[r2SCAN] stannite-type Cu₂ZnSiS₄: strongest infrared line = 476 cm-1, strongest infrared line's intensity = 1078 km/mol, total infrared intensity = 2255 km/mol, highest polar longitudinal frequency = 528 cm-1
[r²SCAN + spin-orbit coupling] zinc titanium oxide Zn₂TiO₄ (Fd-3m), holes: Seebeck coefficient at 300 K (doping 1e+18 per cm³) = 654 μV/K, Seebeck coefficient at 300 K (doping 1e+19 per cm³) = 456 μV/K, Seebeck coefficient at 300 K (doping 1e+20 per cm³) = 263 μV/K, Seebeck coefficient at 300 K (doping 1e+21 per cm³) = 109 μV/K
[HSE06] Rh2BiSb (P21/c): calculated band gap = 0.00 eV
[r²SCAN+rVV10 shifted to the HSE06 gap] silver ruthenium chloride AgRuCl₄ (P-1): refractive index at long wavelengths = 2.41, electronic permittivity = 5.83, refractive index at 589 nm = 2.11, birefringence at long wavelengths = 0.733, birefringence at 589 nm = 0.773, onset of direct absorption at 1 per μm = 1.64 eV
[r²SCAN+rVV10] AgHgInBr4 (C2/m): energy of formation = -0.64 eV/atom
[r²SCAN+rVV10] C₆H₈O₅ (P2/c): electrons per atom (filled shells, C 2p) = 2.5, band centre from the valence band top (filled shells, C 2p) = -5.69 eV, electrons per atom (filled shells, H 1s) = 0.4, band centre from the valence band top (filled shells, H 1s) = -8.06 eV, electrons per atom (filled shells, O 2p) = 4.7, band centre from the valence band top (filled shells, O 2p) = -5.91 eV
[HSE06] cesium copper hydride CsCuH₂ (R-3m): calculated band gap = 1.25 eV
[r²SCAN with HSE06 band edges] GeS₂ (I-42d): p type limit above valence band = 0.20 eV, n type limit below conduction band = 0.47 eV
[CAM-B3LYP] magnesium mercury sulfide MgHg₂S₃ (P3m1): volume = 25.0 Å³/atom
[r²SCAN with HSE06 band edges] Ge, substitutional W impurity, at the defect's most favorable μ limit (remark: further charges may be stable): formation energy with Fermi level at valence band top (charge 0) = 3.46 eV, formation energy with Fermi level at valence band top (charge -1) = 4.10 eV, formation energy with Fermi level at valence band top (charge -2) = 5.16 eV, formation energy with Fermi level at valence band top (charge -3) = 6.36 eV, formation energy with Fermi level at valence band top (charge -4) = 7.20 eV
[r2SCAN] LaY2Fe (Pnma): net moment = 0.00 μB/atom
[r2SCAN] strontium iridium zinc boride SrIr₂Zn₂B (P4/mmm) (remark: metallic, and in good metals electrons carry most of the heat): bulk over shear modulus = 1.57, longitudinal sound speed = 4.84 km/s, transverse sound speed = 2.84 km/s, mean sound speed = 3.15 km/s, Debye temperature = 368 K, minimum lattice thermal conductivity = 0.90 W/(m K)